Simulation summary

When orthorhombic Ge2Ni8Zn [Immm] is calculated with r²SCAN, the absorptive part of the interband relative permittivity at 3 eV is 8.9 and the absorptive part of the interband relative permittivity at 5 eV is 7.0. When tetragonal Bi2Mg4Ni [I4/mcm] is calculated with r²SCAN, the absorptive part of the interband relative permittivity at 0.5 eV is 114, the absorptive part of the interband relative permittivity at 0.75 eV is 65, the absorptive part of the interband relative permittivity at 1 eV is 41, the absorptive part of the interband relative permittivity at 1.25 eV is 36, the absorptive part of the interband relative permittivity at 1.5 eV is 31 and the absorptive part of the interband relative permittivity at 2 eV is 19. When monoclinic CNbTi2 [C2/m] is calculated with r²SCAN, the absorptive part of the interband relative permittivity at 0.5 eV is 66, the absorptive part of the interband relative permittivity at 0.75 eV is 38, the absorptive part of the interband relative permittivity at 1 eV is 32, the absorptive part of the interband relative permittivity at 1.25 eV is 30, the absorptive part of the interband relative permittivity at 1.5 eV is 24 and the absorptive part of the interband relative permittivity at 2 eV is 20. When tetragonal HfMg2Zr2 [I4/mmm] is calculated with r²SCAN, the absorptive part of the interband relative permittivity at 3 eV is 15 and the absorptive part of the interband relative permittivity at 5 eV is 4.4.